Simulation summary

Pd₁₂SiBi₃ [P4/mmm, no. 123] was studied in r2SCAN, where its L* equals 85, its CIELAB a* equals -1, its b* equals 2 and its C*_ab equals 2.
La₂Nb₂N₅ [C2/m, no. 12] was studied in r2SCAN, where its L* equals 59, its CIELAB a* equals 1, its b* equals -5 and its C*_ab equals 5.
SrCaRu₂Si₄ [Pm, no. 6] was studied in r2SCAN, where its L* equals 70, its CIELAB a* equals 0.00, its b* equals -2 and its C*_ab equals 2.
Ru₂CuAl₃ [Cmmm, no. 65] was studied in r2SCAN, where its L* equals 75, its CIELAB a* equals -1, its b* equals 8 and its C*_ab equals 8.
Within r2SCAN, Ba₂PdZn₃Ge₄ [P-4m2, no. 115] is found to have a L* of 75, a CIELAB a* of -1, a b* of -4 and a C*_ab of 4.
Ga3Al7 [C2/m] was studied in r2SCAN, where its L* equals 97, its CIELAB a* equals 0.00, its b* equals -1 and its C*_ab equals 1.
SrNi₂Rh [R-3m, no. 166] was studied in r2SCAN, where its L* equals 80, its CIELAB a* equals 1, its b* equals 3 and its C*_ab equals 3.
Within r2SCAN, ZrCo3Al2 [P4/mmm] is found to have a L* of 76, a CIELAB a* of -1, a b* of 4 and a C*_ab of 4.
Within r2SCAN, ZrRhPtIn [I-4m2] is found to have a L* of 79, a CIELAB a* of -2, a b* of 4 and a C*_ab of 4.
MnFeAl [I4mm] was studied in r2SCAN, where its L* equals 76, its CIELAB a* equals 1, its b* equals 4 and its C*_ab equals 4.
Within r2SCAN, Sr₂Pd₆In [C2/m, no. 12] is found to have a L* of 78, a CIELAB a* of 1, a b* of 1 and a C*_ab of 2.
Within r2SCAN, Y₄Pd₂Zn₅ [P2/m, no. 10] is found to have a L* of 81, a CIELAB a* of 0.00, a b* of 7 and a C*_ab of 7.